Computed values

r2SCAN meta-GGA predicts that LiLa3SnS7 (P63) has a unit cell volume of 564.2 Å³ and a number of formula units Z of 2.
r2SCAN meta-GGA gives Zn5Ag2Pt (No. 139) a cell volume (16 atoms) of 236.2 Å³.
rev-vdW-DF2 gives WNbS4 (No. 8) a cell volume V (Z = 2) of 222.4 Å³ and a volume per atom of 18.53 Å³.
DFT (PBE) gives GaAlAsSb (P3m1) a volume of the conventional unit cell of 106.7 Å³ and a number of atoms in the cell of 4.
r2SCAN meta-GGA predicts that ordered In0.6Sc0.4N (No. 12) has a volume of the unit cell of 244.3 Å³ and a number of atoms in the cell of 20.
PET-OMAD-S (machine-learned potential) predicts that Mg3Y2Sc (P4/mmm) has a unit cell volume of 151.3 Å³ and a number of formula units Z of 1.
r2SCAN meta-GGA gives Ag2Au2CaBa (No. 164) a unit cell volume of 154.3 Å³ and a number of formula units Z of 1.
r2SCAN meta-GGA predicts that Bi3Mo3Ba (No. 176) has a volume of the unit cell of 390.7 Å³ and a number of atoms in the cell of 14.
r2SCAN meta-GGA predicts that Mg3CaF8 (No. 71) has a unit cell volume (24 atoms) of 289.5 Å³ and a volume per atom of 12.06 Å³.
DFT (PBEsol) gives Ni7Co (No. 225) a unit cell volume of 331.8 Å³ and a number of atoms in the cell of 32.
BEEF-vdW gives IrHfLiGe (No. 216) a unit-cell volume of 245.3 Å³ and a number of formula units Z of 4.
PET-OMat-S (machine-learned potential) gives AlB2-type ZrB2 (P6/mmm) a unit cell volume of 30.89 Å³ and a number of formula units Z of 1.
MACE-MPA-0 (machine-learned potential) gives Ga3InO6 (No. 146) a conventional cell volume (hexagonal axes) of 322.0 Å³ and a number of formula units Z of 3.
PBE0 gives orthorhombic-II ZrO2 a volume of the conventional unit cell (12 atoms) of 120.0 Å³ and a volume per atom of 10.00 Å³.
HSE06 hybrid DFT gives cubic HfPbO3 (No. 221) a cell volume V (Z = 1) of 70.55 Å³.
PBE0 gives FePS3 (No. 12) a cell volume (20 atoms) of 449.2 Å³.
DFT (PBEsol) gives AgCs2PBr6 (No. 123) a cell volume of 303.9 Å³, a number of atoms in the cell of 10 and a volume per atom of 30.39 Å³.
r2SCAN meta-GGA gives InBa2O3Cl (No. 129) a volume of the conventional unit cell of 270.6 Å³ and a number of atoms in the cell of 14.
rev-vdW-DF2 predicts that HgSbAs (No. 160) has a unit cell volume (hexagonal axes, 9 atoms) of 266.6 Å³.
N12 gives ScSb (No. 194) a conventional cell volume (4 atoms) of 97.34 Å³ and a volume per atom of 24.33 Å³.
PET-OMat-S+D3(BJ) (machine-learned potential) gives Zn2CdSe3 (No. 156) a cell volume V of 295.2 Å³ and a number of formula units Z of 2.
PET-OMat-S (machine-learned potential) predicts that Ta2AsP (Imm2) has a unit cell volume of 133.9 Å³ and a number of formula units Z of 2.
r2SCAN meta-GGA predicts that Mn3WN4 (Pmn21) has a volume of the conventional unit cell (16 atoms) of 202.7 Å³.
SevenNet-0 (machine-learned potential) gives La2YAlO6 (P4/mmm) a unit cell volume (10 atoms) of 136.8 Å³.
GFN1-xTB (tight binding) predicts that In2GaN3 (I-4m2) has a unit-cell volume (12 atoms) of 187.5 Å³.
MACE-MPA-0+D3(BJ) (machine-learned potential) gives RbTe (No. 55) a conventional cell volume of 315.2 Å³, a number of atoms in the cell of 8 and a volume per atom of 39.40 Å³.
DFT (PBEsol) predicts that Ga8As7N (No. 156) has a conventional cell volume of 335.2 Å³ and a number of atoms in the cell of 16.
DFT (PBEsol) predicts that AlGaSc2S6 (No. 8) has a volume of the conventional unit cell of 384.8 Å³ and a number of formula units Z of 2.
r2SCAN meta-GGA predicts that GaAu2 (No. 62) (remark: doubtful: the cells may differ in a second way, such as a distortion that only some of them made, so their differences needn't come from the stated change) has a unit cell volume of 211.1 Å³, a number of formula units Z of 4 and a volume per atom of 17.59 Å³.
DFT (PBEsol) gives AlCr4GeC2 (No. 187) a volume of the conventional unit cell of 86.55 Å³ and a number of formula units Z of 1.
r2SCAN meta-GGA predicts that Tl3AsSe2S (Cm) has a unit cell volume of 411.4 Å³, a number of formula units Z of 2 and a volume per atom of 29.38 Å³.
PET-OMAD-S (machine-learned potential) gives BiAgSiSe4 (No. 1) a unit cell volume of 558.9 Å³ and a number of formula units Z of 3.